r2SCAN predicts that Sc4CuC2Sb [P-6m2] has a Cu atomic magnetic moment μ(Cu) of 0.06 μ_B.
r2SCAN+U shifted to the HSE06 gap predicts that SrCoF5 [C2/c] has a static refractive index n(0) of 1.49, an optical dielectric constant of 2.21, a n(589 nm) of 1.51, a birefringence in the long-wavelength limit of 0.089, a double refraction for 589 nm light of 0.103 and a V-number of 36.